Rb3O4F [I4/mmm, #139], (100)-oriented surface, 8.1 Å slab
functional: DFT-LDA
calculated band gap: 0.00 eV